## Er1 Si2 in P6/mmm
r²SCAN results
remark: another spin order may be lower
magnetic moment: 2.77 μB per formula unit

## C1 K1 N1 in Cc
r²SCAN results
magnetic moment: 0.00 μB per formula unit

## MgRuGa2 in Fm-3m
r²SCAN results
magnetic moment: 0.00 μB per formula unit

## Cu1 O3 Ru1 in P2/m
r²SCAN results
magnetic moment: 0.00 μB per formula unit

## Ba2CrF6 in P4/mbm
r²SCAN results
magnetic moment: 0.00 μB per formula unit

## Ba1 Cl1 F1 in F-43m
r2SCAN0 results
magnetic moment: 0.00 μB per formula unit

## Bi1 F2 I1 in P3m1
r²SCAN results
magnetic moment: 0.00 μB per formula unit

## Cs2 K1 O8 Rb3 Ta2 in P1
PBE0 results
magnetic moment: 0.00 μB per formula unit

## Cr3 Mo1 Pd12 in P4/mmm
r²SCAN results
magnetic moment: 0.00 μB per formula unit

## Li2NiO2 in P-3m1
PBEsol+U results
remark: other calculations of this phase find no net moment
magnetic moment: 2.0 μB per formula unit

## Mn1 Sb1 Ti1 in Pnma
LDA results
remark: doubtful
magnetic moment: 2.11 μB per formula unit

## Br6 Cr1 Cu2 in R-3
r2SCAN+rVV10 results
remark: another spin order may be lower
magnetic moment: 4.00 μB per formula unit

## Cu1 K1 S4 Tb2 in Cmcm
r2SCAN+rVV10 results
remark: 4f moments left out
magnetic moment: 0.00 μB per formula unit

## Ba4 In2 O1 in I4_1/amd
r²SCAN results
magnetic moment: 0.00 μB per formula unit

## cubic Laves phase GdFe2
r2SCAN+D4 results
magnetic moment: 3.36 μB per formula unit

## Mo2FeB2 in P4/mbm
GGA-PBEsol results
remark: other calculations of this phase find no net moment
magnetic moment: 1.73 μB per formula unit